First-principles data

r2SCAN+DMFT at 600 K with a fixed double counting predicts that Mg1 Mn2 Ti4 (#139) (double counting: fixed, bands: r2scan, kelvin: 600) has a proportion of states on the magnetic ions at the poorer edge of the DMFT band gap, defined as 0 if the gap is absent or set by a broad band of 0.00 %. r2SCAN predicts that Al2 Ba1 Mg2 (#139) has a formation energy of -0.17 eV/atom. r2SCAN predicts that Ac2 N4 W1 (#12) has a ΔE_hull of 22 meV per atom, a cohesive energy (E_coh) of 6.26 eV/atom, a D_calc of 9.48 g/cm3 and a DFT+SOC formation energy of -1.366 eV/atom. r2SCAN+rVV10 with HSE06 band edges gives Fm-3m Pd(100) on Pa-3 MgTe2(100) (remark: this method failed a lab check: a barrier's change between two metals on one substrate) an n-type barrier height of 1.20 eV and a p-type barrier height of 0.55 eV. r2SCAN predicts that Ca1 Ge1 Ni1 (001) (#129) (outermost layer Ca, subsurface Ge) has an outward displacement of the outermost Ca atoms relative to the slab centre of -0.03 angstrom. r2SCAN predicts that Rb4RuO5 (C2) has a formation energy of -1.44 eV/atom. r2SCAN+rVV10 with HSE06 band edges gives a lithium-for-magnesium substitution in Cd1 Mg2 Te3 (#9) (crystallographic site 4a located at 0.0, 0.25, 0.5) (remark: further charges may be stable) a free-to-bound emission linewidth at 300 K (electron capture in charge state 0) of 0.37 eV. r2SCAN predicts that type-I clathrate Na4Si23 has a CIELAB lightness of 65, a CIELAB a* (+ red, − green) of -4, a CIE 1976 b* coordinate of -9 and a CIELAB chroma of 10. r2SCAN predicts that Hf1 Sc6 Zr5 (#12) has an unscreened Drude plasma energy of 3.65 eV, a minimum Drude plasma frequency over polarization directions of 3.03 eV, a lowest plasmon energy of 7.21 eV, a localised surface plasmon Q factor (−ε_1/ε_2) for 633 nm light of 0.42, a solar absorptance of an opaque sample of 38 % and a visible light transmittance of a 10 nm film of 31 %. r2SCAN+rVV10 shifted to the HSE06 gap gives Ga1 In1 Se3 (#11) a long-wavelength refractive index of 2.72, an ε_inf of 7.40, a n at 589 nm of 3.06, a double refraction at long wavelengths of 0.157, a birefringence (λ = 589 nm) of 0.169 and a direct absorption onset at α = 1 μm⁻¹ of 2.31 eV. r2SCAN+rVV10 predicts that C24H32N6O2S4 (P-1) has a ΔE_hull of 210 meV per atom, a cohesive energy (E_coh) of 4.59 eV/atom and a D_calc of 1.39 g/cm3. r2SCAN gives Ti4GaSiC2 (P-6m2) a g(E_F) of 0.33 per eV per atom.